## I4/mmm NbPd3(001)/Fm-3m TiC(100)
r²SCAN+rVV10 results
work of separation: 3.34 J/m2
shortest interfacial contact distance: 2.05 Å
ΔΦ (NbPd3 relative to TiC): 0.152 eV

## La3ZnAl2 intermetallic [#164]
r²SCAN results
worst-axis ρ_0λ: 26.7 ×10⁻¹⁶ Ω m²

## Mg2HgZn5Se8 [P3m1]
PBEsol+D3(BJ) results
electron effective mass: 0.10 m0

## barium indium protactinium sulfide (Ba2InPaS6) [#14]
r²SCAN+rVV10 results
minimum In–S interatomic distance: 2.60 Å
minimum Pa–S interatomic distance: 2.61 Å
minimum Ba–S interatomic distance: 3.16 Å

## bismuth indium tantalum oxide (BiInTa2O8) [#2]
r²SCAN results
square root of the per-axis mean-square displacement (MSD) of Bi at 298 K: 0.083 Å
square root of the per-axis mean-square displacement (MSD) of In at 298 K: 0.068 Å
square root of the per-axis mean-square displacement (MSD) of Ta at 298 K: 0.059 Å
square root of the per-axis mean-square displacement (MSD) of O at 298 K: 0.082 Å

## calcium nickel silicide (Ca2NiSi3) [#69]
r²SCAN results
shear modulus of elasticity: 52.1 GPa
E: 127 GPa
Poisson ratio (ν): 0.22
crystal density: 3.11 g/cm³
modulus of hydrostatic compression: 72.1 GPa
A^U: 0.57

## Al2Ag2SSe3 [#5], uniaxial [100] strain of +2.4%
r²SCAN+rVV10 results
strain energy: 1.812 meV/atom
axial stress under uniaxial loading (tensile positive): 1.065 GPa

## barium copper phosphide (BaCu8P4) [#87]
r²SCAN results
K_0: 102 GPa

## RuPSe [#14], Se-site vacancy
r²SCAN with HSE06 band edges results
zero-phonon transition energy for hole capture by the q = 0 defect: 0.47 eV
reorganisation energy λ for hole capture by a centre of charge 0: 0.17 eV
mean energy of the phonons coupled to hole capture by a centre of charge 0: 27 meV
lower-bound estimate of the Huang–Rhys parameter S for hole trapping in charge state 0: 6.4
crossing-point barrier for nonradiative multiphonon hole capture by the center in charge state 0: 0.13 eV
emission maximum assuming radiative hole capture by a center of charge 0: 0.29 eV

## AlCuSeS (101) surface [#24], Cu-terminated, with Se beneath, from the bulk band edges
HSE results
VBM depth below vacuum: 5.96 eV

## BaIrZn2Ga intermetallic [#123]
r²SCAN results
shear modulus of elasticity: 37.2 GPa
E: 96.9 GPa
Poisson ratio (ν): 0.30
crystal density: 7.66 g/cm³
modulus of hydrostatic compression: 81.1 GPa
A^U: 6.3

## sodium gallium iodide (NaGa5I6) [#12]
r²SCAN+rVV10 results
theoretical band gap E_g: 1.84 eV

## Li2B2O8H4 [#14], T = 300 K
r²SCAN+rVV10 results
LTC along the b-axis: 3.6 W/(m·K)
phonon thermal conductivity parallel to c: 3.5 W/(m·K)

## silver copper indium selenide (AgCuIn2Se4) [#121], T = 300 K
r²SCAN+rVV10 results
50% thermal conductivity accumulation frequency: 28 cm^-1
90% thermal conductivity accumulation frequency: 82 cm^-1

## amorphous HfSiO4, Cd on Si's site, mean over sites
HSE results
remark: this method failed its lab check; a learned potential made the glass
(−1/0) charge transition level above the VBM: 2.48 eV
(−1/0) charge transition level below the CBM: 3.46 eV
(−2/−1) charge transition level above the VBM: 1.95 eV
(−2/−1) charge transition level below the CBM: 3.99 eV
(−2/0) charge transition level above the VBM: 2.21 eV
(−2/0) charge transition level below the CBM: 3.72 eV

## NaGa2VO6 [C2/c]
r²SCAN with spin–orbit coupling results
valence-band spin splitting Δ_v: 0.00 meV
valence-band spin-splitting constant: 0.00 eV Å
conduction-band spin splitting Δ_c: 0.00 meV
spin-splitting coefficient α_CB: 0.00 eV Å